DFT-r2SCAN predicts that Mn₁₃Si₂ [P1̄, #2] has a volume of the conventional unit cell (Z = 1) of 196.8 Å³.
WC gives Ni₂MnIn [Fm3̄m, #225] a volume of the unit cell of 212.4 Å³, a number of atoms in the cell of 16 and a volume per atom of 13.27 Å³.
DFT-PBE predicts that ScGa₃N₄ [P6̄m2, #187] has a unit cell volume of 95.86 Å³, a number of formula units Z of 1 and a volume per atom of 11.98 Å³.
DFT-r2SCAN gives ordered ZnS₀.₂₅Se₀.₇₅ [P3m1, #156] a conventional cell volume (8 atoms) of 175.6 Å³.
DFT-r2SCAN predicts that LiInSn2 [P43212] has a unit cell volume (16 atoms) of 405.6 Å³ and a volume per atom of 25.35 Å³.
PET-OMAD-S (machine-learned potential) predicts that YAgSi [P6₃mc, #186] has a cell volume V (Z = 2) of 118.4 Å³.
HISS gives TiW3 [P4/mmm] a unit cell volume (4 atoms) of 62.60 Å³.
DFT-PBEsol predicts that NaCl-type tin antimonide has a cell volume V (Z = 4) of 225.6 Å³.
DFT-r2SCAN predicts that MgCd2Hf3N6 [P31m] has a cell volume (Z = 1) of 158.8 Å³.
SevenNet-0 (machine-learned potential) predicts that Sn₄SSeTe₂ [C2/m, #12] has a unit-cell volume of 470.4 Å³ and a number of formula units Z of 2.
DFT-PBE predicts that perovskite lanthanum indate has a unit cell volume (20 atoms) of 293.3 Å³.
MACE-MPA-0 (machine-learned potential) predicts that copper indium diselenide [R3m, #160] has a volume of the unit cell (hexagonal axes) of 302.9 Å³ and a number of atoms in the cell of 12.
GFN1-xTB (tight binding) predicts that SnSi₅Ge₅C [Cm, #8] has a unit cell volume (24 atoms) of 512.6 Å³ and a volume per atom of 21.36 Å³.
DFT-r2SCAN predicts that Cs₂K₂BeBi₂ [R3̄m, #166] has a unit-cell volume (hexagonal axes) of 1015 Å³ and a number of formula units Z of 3.
DFT-PBEsol predicts that tetrarooseveltite (bismuth arsenate) has a unit cell volume (24 atoms) of 303.8 Å³.
DFT-r2SCAN predicts that Na₃SrMo₄O₁₂ [Im3̄m, #229] has a cell volume (40 atoms) of 472.4 Å³ and a volume per atom of 11.81 Å³.
r²SCAN+rVV10 gives Ni(H₂PO₂)₂·6H₂O [C2/c, #15] a unit cell volume (Z = 4) of 993.0 Å³.
DFT-PBEsol predicts that LuAg₂In [Fm3̄m, #225] has a unit cell volume of 314.5 Å³ and a number of formula units Z of 4.
DFT-PBEsol gives CrC₂ [P6₄22, #181] a unit-cell volume (Z = 3) of 62.68 Å³.
MACE-MPA-0 (machine-learned potential) predicts that NaBeN [P6₃/mmc, #194] has a volume of the conventional unit cell (6 atoms) of 63.55 Å³.
DFT-r2SCAN gives RbGaSiO₄ [P31c, #159] a unit cell volume (14 atoms) of 216.4 Å³ and a volume per atom of 15.46 Å³.
DFT-r2SCAN gives CsSbO₂ [C2/c, #15] a cell volume of 385.5 Å³, a number of atoms in the cell of 16 and a volume per atom of 24.09 Å³.
DFT-r2SCAN predicts that Hf₂Pt₉In [P4/mmm, #123] has a unit cell volume (Z = 1) of 193.2 Å³.
DFT-r2SCAN predicts that Au₂In₆Sn [P3̄m1, #164] has a volume of the conventional unit cell (9 atoms) of 231.7 Å³.
SevenNet-l3i5 (machine-learned potential) gives TaNb₂P₃ [Amm2, #38] a cell volume (12 atoms) of 192.5 Å³.
PET-MAD-S 1.6+D3(BJ) (machine-learned potential) predicts that 2H-SnS2 [P-3m1] has a conventional cell volume of 68.67 Å³ and a number of atoms in the cell of 3.
MACE-MPA-0 (machine-learned potential) predicts that Mg₂Zn₂SeTe₃ [Cm, #8] has a cell volume V of 485.7 Å³ and a number of formula units Z of 2.
DFT-PBEsol gives ordered Na₀.₅K₁.₅S [P4̄m2, #115] a conventional cell volume (6 atoms) of 181.9 Å³.
RPBE predicts that WRu [P4/mmm, #123] has a volume of the unit cell (Z = 1) of 30.51 Å³ and a volume per atom of 15.25 Å³.
rVV10 predicts that MgWSe₄ [C2/c, #15] has a unit-cell volume of 612.7 Å³, a number of atoms in the cell of 24 and a volume per atom of 25.53 Å³.
DFT-r2SCAN predicts that Zn₃AlCrN₄ [P1, #1] has a cell volume V of 835.2 Å³, a number of formula units Z of 8 and a volume per atom of 11.60 Å³.
MS2 predicts that magnesium orthogermanate [Fd3̄m, #227] has a unit cell volume of 566.2 Å³ and a number of atoms in the cell of 56.